## full-Heusler Ru2TiSi
r2SCAN meta-GGA results
K/G: 1.79
longitudinal speed of sound: 7.30 km/s
shear wave velocity: 4.13 km/s
mean sound velocity v_m: 4.60 km/s
Debye characteristic temperature: 579 K
minimum lattice thermal conductivity: 1.5 W m-1 K-1